## CuAuAl (space group Ama2)
r²SCAN results
electronic DOS at the Fermi energy: 0.26 per eV per atom

## NiRh2Te2 (space group Ibam)
r²SCAN results
avg. Bader vol. (Ni): 11.7 Å3
avg. Bader vol. (Rh): 16.9 Å3
avg. Bader vol. (Te): 20.7 Å3

## Rb6Si10O23 (space group Amm2)
r2SCANh results
heat of formation: -2.85 eV per atom

## CaY2Si2 (space group P4/mbm)
r²SCAN results
number of electrons per f.u. not assigned to any atom: 0.28